Q: What does DFT-LDA give for Al₂AsSb (R3m, No. 160)?
A: The cell volume V (hexagonal axes) is 303.5 Å³ and the number of formula units Z is 3.

Task: estimate the r²SCAN result for BaMg₂PtAu (Fmm2, No. 42).
Answer: cell volume V 478.2 Å³, number of atoms in the cell 20 and volume per atom 23.91 Å³

Task: estimate the PET-MAD-S 1.6 (machine-learned potential) result for beta-GaAlO₃.
Answer: cell volume V 197.0 Å³ and number of atoms in the cell 20

Q: What does r²SCAN give for BaZrO₃ (P6₃/mmc, No. 194)?
A: The cell volume V (30 atoms) is 463.8 Å³.

Task: estimate the r²SCAN result for VGaO3 (P63/mmc).
Answer: cell volume V 103.5 Å³ and number of atoms in the cell 10

Q: What does AM05 give for LaPtAu2 (C2/c)?
A: The cell volume V is 336.2 Å³, the number of formula units Z is 4 and the volume per atom is 21.01 Å³.

Q: What does PBEsol+D3(BJ) give for S (P42/mnm) (remark: doubtful: it relaxed to a cell whose proportions differ from the given one's by over 8%)?
A: The cell volume V is 74.61 Å³ and the number of atoms in the cell is 4.

Task: estimate the PET-MAD-S 1.6+D3(BJ) (machine-learned potential) result for C₆H₈Cl₄Hg₂N₂ (P1̄, No. 2).
Answer: cell volume V 303.6 Å³ and number of formula units Z 1